Simulation summary

At the DFT-r2SCAN level, Ru2GaB (Cmcm) shows an elastic constant C11 of 422 GPa, an elastic constant C12 of 185 GPa, an elastic constant C13 of 164 GPa, an elastic constant C22 of 406 GPa, an elastic constant C23 of 187 GPa and an elastic constant C33 of 479 GPa.
According to DFT-r2SCAN, BaAg2O2 (I41/amd) has an elastic constant C11 of 84.7 GPa, an elastic constant C12 of 33.8 GPa, an elastic constant C13 of 63.8 GPa, an elastic constant C33 of 173 GPa, an elastic constant C44 of 18.1 GPa and an elastic constant C66 of 15.4 GPa.
According to DFT-r2SCAN, ZrAuZnGa (Pmmm) has an elastic constant C44 of 67.0 GPa, an elastic constant C55 of 62.1 GPa and an elastic constant C66 of 79.3 GPa.
According to DFT-r2SCAN, ZnHf3N2 (P63/mmc) has an elastic constant C11 of 338 GPa, an elastic constant C12 of 79.2 GPa, an elastic constant C13 of 140 GPa, an elastic constant C33 of 245 GPa and an elastic constant C44 of 98.4 GPa.
At the r2SCAN+rVV10 level, C3H18ClLaNO13P3 (Cc) shows an elastic constant C44 of 19.2 GPa, an elastic constant C55 of 15.5 GPa, an elastic constant C66 of 9.0 GPa, an elastic constant C15 of 2.1 GPa, an elastic constant C25 of 1.4 GPa and an elastic constant C35 of 2.2 GPa.
According to DFT-r2SCAN, Ir3PdSn4 (P2/m) has an elastic constant C46 of -1.4 GPa.
At the DFT-r2SCAN level, Sc5CO5 (C2/m) shows an elastic constant C11 of 311 GPa, an elastic constant C12 of 88.3 GPa, an elastic constant C13 of 82.1 GPa, an elastic constant C22 of 360 GPa, an elastic constant C23 of 85.9 GPa and an elastic constant C33 of 356 GPa.
At the DFT-r2SCAN level, BaAlF6 (R-3m) shows an elastic constant C11 of 98.6 GPa, an elastic constant C12 of 55.2 GPa, an elastic constant C13 of 29.9 GPa, an elastic constant C33 of 126 GPa, an elastic constant C44 of 19.4 GPa and an elastic constant C14 of -4.8 GPa.
At the DFT-r2SCAN level, Ba4LaPd3O12 (C2/m) shows an elastic constant C44 of 27.7 GPa, an elastic constant C55 of 37.7 GPa, an elastic constant C66 of 34.5 GPa, an elastic constant C15 of 18.6 GPa, an elastic constant C25 of 0.8 GPa and an elastic constant C35 of -4.2 GPa.
According to DFT-r2SCAN, SrLa3Rh4O12 (Pm) has an elastic constant C11 of 251 GPa, an elastic constant C12 of 139 GPa, an elastic constant C13 of 175 GPa, an elastic constant C22 of 311 GPa, an elastic constant C23 of 141 GPa and an elastic constant C33 of 225 GPa.
At the DFT-r2SCAN level, B4C (tetraboron carbide) (Cm) shows an elastic constant C46 of 36.2 GPa.
At the r2SCAN+rVV10 level, In4Bi (C2/m) shows an elastic constant C11 of 59.5 GPa, an elastic constant C12 of 42.9 GPa, an elastic constant C13 of 39.8 GPa, an elastic constant C22 of 44.8 GPa, an elastic constant C23 of 38.8 GPa and an elastic constant C33 of 42.3 GPa.
At the DFT-r2SCAN level, KHSeO3 (potassium biselenite) (P-1) shows an elastic constant C24 of -4.2 GPa, an elastic constant C25 of 0.9 GPa, an elastic constant C26 of -3.1 GPa, an elastic constant C34 of -0.3 GPa, an elastic constant C35 of 4.5 GPa and an elastic constant C36 of 0.4 GPa.
According to r2SCAN+rVV10, C12H16CuN2O8 (P-1) has an elastic constant C44 of 6.3 GPa, an elastic constant C55 of 19.5 GPa, an elastic constant C66 of 5.6 GPa, an elastic constant C14 of -5.6 GPa, an elastic constant C15 of -0.3 GPa and an elastic constant C16 of 1.2 GPa.
According to DFT-r2SCAN, TiZn4 (Imma) has an elastic constant C11 of 189 GPa, an elastic constant C12 of 56.1 GPa, an elastic constant C13 of 91.2 GPa, an elastic constant C22 of 190 GPa, an elastic constant C23 of 53.9 GPa and an elastic constant C33 of 186 GPa.
According to DFT-r2SCAN, Au4In2AlSn3 (P3m1) has an elastic constant C11 of 104 GPa, an elastic constant C12 of 73.5 GPa, an elastic constant C13 of 57.4 GPa, an elastic constant C33 of 134 GPa, an elastic constant C44 of 17.5 GPa and an elastic constant C14 of -1.2 GPa.